BiCu2O4 (No. 74) by Meep, on r2SCAN+U -> WGP ER (λ = 193 nm) 22.8 dB, wire grid polarizer transmission (193 nm) 35 %
BaSrMgWO6 (F-43m) by Meep, on r2SCAN with the gap of HSE06 -> WGP ER (λ = 193 nm) 22.0 dB, wire grid polarizer transmission (193 nm) 29 %
MgGaAlS4 (No. 82), gap: HSE06, wavelength: 193, period: 100, width: 30, height: 200 by Meep, on r2SCAN with the gap of HSE06 -> WGP ER (λ = 193 nm) 45.5 dB, wire grid polarizer transmission (193 nm) 9 %